We ran DFT-r2SCAN on Ti$_{6}$AuBi (space group Pm-3) and found that its avg. Bader charge (Ti) is 0.69 e, its avg. Bader charge (Au) is -2.52 e and its avg. Bader charge (Bi) is -1.63 e.

We ran DFT-r2SCAN on HfCuGa (space group P6$_{3}$/mmc) and found that its unit-cell parameter a is 4.195 Å, its cell parameter along the c axis is 6.287 Å, its density ρ is 10.81 g/cm³, its mean distance to the closest neighbouring atom is 2.577 Å and its mean nearest-neighbour (NN) distance of hafnium for a coordination number of 14 is 2.924 Å.

When ordered Zr$_{0.5}$Ti$_{0.5}$S$_{2}$ (space group Imma) is calculated with DFT-r2SCAN, the heat of formation is -1.65 eV atom⁻¹.

We ran PET-OMAD-S (machine-learned potential) on CaAuSb (space group P6$_{3}$mc) and found that its softest optical mode frequency at q = 0 (negative if unstable) is 52.22 1/cm.

When Pd$_{7}$Bi (space group Fm-3m) is calculated with DFT-r2SCAN, the incompressibility is 164 GPa.

We ran MACE-MPA-0+D3(BJ) (machine-learned potential) on LuH$_{2}$I (space group R-3m) and found that its Voigt–Reuss–Hill shear modulus is 28.38 GPa, its aggregate Young's modulus Y (VRH) is 69.21 GPa, its elastic modulus C$_{11}$ is 129.7 GPa, its elastic modulus C$_{12}$ is 29.13 GPa, its elastic modulus C$_{13}$ is 5.03 GPa and its elastic modulus C$_{33}$ is 63.06 GPa.

We ran DFT-r2SCAN on AgGa(SO4)2 (space group C2/m) (remark: has imaginary modes) and found that its maximum imaginary frequency in the phonon spectrum (given as negative) is -24 1/cm, its ω$_{max}$ is 1293 1/cm and its maximum longitudinal phonon frequency at the Gamma point is 1293 1/cm.

When Cs$_{3}$In$_{2}$H$_{4}$ (space group C2/c) is calculated with r2SCAN+rVV10, the heat of formation is -0.21 eV atom⁻¹.

When Bi$_{2}$Sn$_{3}$Se$_{6}$ (space group R-3m) is calculated with r2SCAN+rVV10, the √⟨u_c²⟩ of Bi at 298 K is 0.129 Å, the 298 K rms displacement ⟨u_⊥c²⟩^(1/2) of bismuth atoms is 0.109 Å, the √⟨u_c²⟩ of Sn at 298 K is 0.132 Å, the 298 K rms displacement ⟨u_⊥c²⟩^(1/2) of tin atoms is 0.117 Å, the √⟨u_c²⟩ of Se at 298 K is 0.115 Å and the 298 K rms displacement ⟨u_⊥c²⟩^(1/2) of selenium atoms is 0.100 Å.

We ran DFT-r2SCAN on CuAu-ordered CuAlS$_{2}$ and found that its ion-clamped dielectric constant (r²SCAN) is 5.93.

We ran DFT-r2SCAN on Sr3CaF8 (space group I4/mmm) and found that its closest Ca–F contact distance is 2.40 Å and its closest Sr–F contact distance is 2.49 Å.

When MnNiPtAl (space group I-4m2) is calculated with DFT-r2SCAN, the unscreened Drude plasma energy is 6.44 eV, the smallest principal value of unscreened ħω_p is 5.43 eV, the lowest plasmon energy is 16.42 eV, the localized surface plasmon resonance quality factor −ε$_{1}$/ε$_{2}$ at 633 nm is 0.04, the solar absorptance α$_{s}$ (opaque) is 40 % and the visible transmittance T$_{vis}$ at a film thickness of 10 nm is 32 %.

When Mn2Fe (space group Cmcm) is calculated with DFT-r2SCAN, the Mn 3d electron count per atom (filled states) is 5.6, the normalized first moment of the occupied Mn 3d projected density of states about E$_{F}$ is -3.19 eV, the Fe 3d electron count per atom (filled states) is 6.7 and the normalized first moment of the occupied Fe 3d projected density of states about E$_{F}$ is -2.81 eV.

We ran r2SCAN+rVV10 on MoSe3SBr (space group P-1) and found that its energy offset between the first and second valence bands is 0.25 eV.

We ran DFT-r2SCAN on Li$_{2}$ScAsSe$_{4}$ (space group P2/m) and found that its magnitude of C$_{Q}$(As) is 10.4 MHz and its highest ν$_{NQR}$(As) is 5.53 MHz.

We ran r2SCAN+rVV10 on Sn2S2SeTe (space group P3m1) and found that its softest optical mode frequency at q = 0 (negative if unstable) is 22.71 1/cm.

We ran r2SCAN+U on TbYCr2O8 (space group F222) and found that its average electron effective mass is 4.10 m0.

We ran r2SCAN + spin-orbit coupling on CB electrons in SrCaLaBiO$_{6}$ (space group Pc) and found that its maximum PF/τ at 300 K is 6.6 ×10¹⁰ W/(m K² s), its maximum PF/τ at 600 K is 19 ×10¹⁰ W/(m K² s) and its maximum PF/τ at 900 K is 25 ×10¹⁰ W/(m K² s).

We ran DFT-r2SCAN on the (101) surface of Lu$_{2}$MoO$_{6}$ (space group I-42m) (outermost layer LuO, subsurface O, from the bulk band edges) and found that its VBM depth below vacuum is 7.05 eV.

We ran r2SCAN+rVV10 with HSE06 band edges on Sb at the Ge position in K$_{4}$GeSe$_{4}$ (space group P-43n) (site 6c at 0.25 0.5 0, in the growth that favours it most) and found that its defect formation energy E^f for a mid-gap Fermi level is 0.87 eV.

When double perovskite K$_{2}$LiScF$_{6}$ is calculated with DFT-r2SCAN, the energy above hull (E$_{hull}$) is 0.0 meV per atom, the atomization energy per atom is 4.87 eV atom⁻¹ and the density ρ is 3.03 g/cm³.

When NaTiCl$_{2}$F$_{2}$ (space group C2/c) is calculated with r2SCAN+U, the n-type DOS effective mass is 18 m0, the effective conduction band density of states (300 K) is 1.8e+21 cm⁻³, the energy of the next same-spin conduction band above the lowest conduction band is 0.00 eV, the m$_{h}$* is 7.3 m0, the hole DOS effective mass is 10 m0 and the VB effective density of states at 300 K is 7.9e+20 cm⁻³.

We ran r2SCAN with HSE06 band edges on Si at the Ga position in KGaH$_{4}$ (space group Pnma) (in equilibrium with the phases into which the crystal would decompose) and found that its defect formation energy E^f for a mid-gap Fermi level is -0.14 eV.

When HfZr$_{3}$Ga$_{4}$Sb$_{4}$ (space group I4mm) is calculated with DFT-PBEsol, the softest optical mode frequency at q = 0 (negative if unstable) is 61.05 1/cm.

We ran DFT-r2SCAN on Li2ZnGe (space group P63/mmc) and found that its ρλ along the worst axis is 158 ×10⁻¹⁶ Ω m².

When MgZr2Rh2 (space group P4/mbm) is calculated with DFT-r2SCAN, the Zr 4d electron count per atom (filled states) is 3.1, the normalized first moment of the occupied Zr 4d projected density of states about E$_{F}$ is -2.44 eV, the Rh 4d electron count per atom (filled states) is 8.4 and the normalized first moment of the occupied Rh 4d projected density of states about E$_{F}$ is -2.90 eV.

When SrZnMnF$_{6}$ (space group P312) is calculated with r2SCAN+U, the VB effective density of states at 300 K is 1.3e+21 cm⁻³, the energy offset ΔE to the next same-spin valence band is 0.00 eV and the energy separation between the spin-up and spin-down valence-band maxima is 2.11 eV.

We ran DFT-HSE06 on Ta$_{2}$O$_{5}$ (space group P6$_{3}$/mmc) and found that its net magnetic moment μ is 0.00 μ_B/atom.

We ran SOGGA on Ga$_{2}$Se$_{2}$Te (space group I4$_{1}$md) (+1.5% biaxial strain in the (001) plane, other dimensions held) and found that its average electron effective mass is 0.36 m0.

When orthorhombic LaRhO$_{3}$ (at 300 K) is calculated with DFT-r2SCAN, the 50% quantile of the κ$_{L}$-weighted phonon frequency distribution for a 100 nm grain size is 80 1/cm and the 90% quantile of the κ$_{L}$-weighted phonon frequency distribution for a 100 nm grain size is 225 1/cm.

We ran r2SCAN+U+rVV10 on TiI₂Cl (space group Cmcm) and found that its average electron effective mass is 3.60 m0.

We ran DFT-r2SCAN on ReNi$_{23}$Si$_{8}$ (space group P4/mmm) and found that its shear elastic modulus is 114 GPa and its Young's modulus E is 296 GPa.